First-principles data

Within r2SCAN+rVV10, Ba(O$_2$)F$_3$ (space group P-1) is found to have a computed band gap E$_g$ of 1.36 eV. SrZnCo(PO$_4$)$_2$ (space group P-1) was studied in hybrid DFT (HSE06), where its computed band gap E$_g$ equals 4.70 eV.